{"compound": "Cu2HfI6", "space_group": "P-3", "method": "r2SCAN+rVV10", "net magnetic moment per formula unit [μB]": 0.00}